First-principles data

1. Br4Hf3S2Te2 (#10): r2SCAN+rVV10 unit cell volume (11 atoms) 318.4 Å³, volume per atom 28.95 Å³
2. CsTl3Cd2Ti2O8 (P-4): DFT-HSE06 unit cell volume (Z = 1) 304.1 Å³